First-principles data

C12H14Cl2N6O4 (P-1, triclinic) / r2SCAN+rVV10 / E_hull: 366 meV/atom / cohesion energy: 4.61 eV atom⁻¹ / density: 1.64 g cm⁻³
KNaFeCl4 (P21) / r2SCAN+U+rVV10 / mean Fe spin magnetic moment including the spin polarization it induces: 4 μB
Mg2HgZnS4 (I-42m, tetragonal), manganese on the magnesium site / r2SCAN with HSE06 band edges / zero-phonon line (ZPL) for electron capture at q = +1: 2.26 eV / E_rel (e⁻ capture at q = +1): 0.40 eV / mean energy of the phonons coupled to electron capture by a center of charge +1: 32 meV / emission peak energy for radiative electron capture in charge state +1: 1.86 eV
gamma-Ge3N4 (Fd-3m), Ge vacancy, site 16d at 0.5 0.5 0.5 / r2SCAN with HSE06 band edges / (+4/+3) CTL above the VBM: 0.40 eV / (+4/+3) CTL below the CBM: 3.04 eV / (+3/+2) CTL above the VBM: 0.89 eV / (+3/+2) CTL below the CBM: 2.55 eV / (+2/+1) CTL above the VBM: 1.03 eV / (+2/+1) CTL below the CBM: 2.41 eV
TlInGe2Br8 (P-1, triclinic) / r2SCAN+rVV10 / ΔEf: -0.7 eV atom⁻¹
ZnTi(BO3)2 (P21/c, monoclinic), niobium on the titanium site / HSE06 / (+1/0) CTL above the VBM: 3.12 eV / (+1/0) CTL below the CBM: 1.27 eV
Zr2VMo3 (R-3m, rhombohedral) / r2SCAN / avg. Bader vol. (Zr): 15.1 Å^3 / avg. Bader vol. (V): 13.8 Å^3 / avg. Bader vol. (Mo): 20.9 Å^3
2H-WSe2, +1.5% uniaxial deformation along [11-20] / r2SCAN+D3(BJ) / strain energy: 2.619 meV/atom / σ_uniaxial (tensile > 0): 2.729 GPa
Ti5As3N (P63/mcm, hexagonal) / r2SCAN / calculated band-gap energy: 0.0 eV
LaNi2As2 (I4/mmm) / r2SCAN / spectral width of the hyperbolic region: 0.00 eV / chroma √(a*² + b*²): 8 / CIELAB L*: 71 / CIELAB a*: 8 / color coordinate b*: -2 / smallest principal plasma frequency ħω_p: 4.03 eV
RbTi2Br9 (P2/c, monoclinic), oxygen on the bromine site, Wyckoff 2f, x = 0.5, y = 0.46, z = 0.25 / r2SCAN+rVV10 with HSE06 band edges / zero-phonon line (ZPL) for electron capture at q = 0: 1.53 eV / E_rel (e⁻ capture at q = 0): 0.73 eV / mean energy of the phonons coupled to electron capture by a center of charge 0: 23 meV / lower bound on the Huang–Rhys factor S for electron capture in charge state 0: 32.3 / classical energy barrier to non-radiative electron capture by the defect in charge state 0: 0.22 eV / emission peak energy for radiative electron capture in charge state 0: 0.80 eV
Rb2LiPO4 (Cmc21, orthorhombic) / r2SCAN / rms displacement u_rms of Rb along [100] at T = 298 K: 0.122 angstrom / root mean square displacement (RMSD) of Rb along the crystallographic b axis at 298 K: 0.141 angstrom / rms displacement of Rb along c at 298 K: 0.130 angstrom / rms displacement u_rms of Li along [100] at T = 298 K: 0.116 angstrom / root mean square displacement (RMSD) of Li along the crystallographic b axis at 298 K: 0.131 angstrom / rms displacement of Li along c at 298 K: 0.118 angstrom
MgZn3Se4 (P-43m), Mg migration by the vacancy mechanism, charge: 2, path: the easiest / HSE06 on a learned potential's paths / energy barrier E_mig for migration confined to the ion's own sites: 1.65 eV
cubic NiAl(110) grown on tetragonal Ta2Ni(101) / r2SCAN+rVV10 / work of interfacial separation: 4.09 J/m2 / shortest nearest-neighbour distance across the interface: 2.42 angstrom / contact potential across the interface: 0.490 eV
Ti6TaIn3 (P21/m, monoclinic) / r2SCAN / 5p orbital population per In atom (occupied states): 2.6 / band center ε_5p − EF of occupied In states: -2.62 eV
CdTe (F-43m, cubic), hydrogen hopping between interstitial positions, zinc-blende, q = -1 / HSE06 / Em (3D): 0.78 eV